Computed values

* amorphous 72.3SiO2–21.3SrO–6.4Al2O3 (mol%): DFT (r2SCAN) (remark: a learned potential made the glass) static dielectric constant 6.137
* amorphous 40.8Nb2O5–25.4ZrO2–33.8TeO2 (mol%): DFT (r2SCAN) (remark: a learned potential made the glass) static dielectric constant 26.522
* amorphous 37Ta2O5–38.4TiO2–24.7SiO2 (mol%): DFT (r2SCAN) (remark: a learned potential made the glass) static dielectric constant 15.661
* amorphous B42N36C22 (density 3.137 g/cm³): DFT (r2SCAN) (remark: a learned potential made the glass) static dielectric constant 9.81
* amorphous 53Al2O3–47B2O3 (mol%): DFT (r2SCAN) (remark: a learned potential made the glass) static dielectric constant 6.08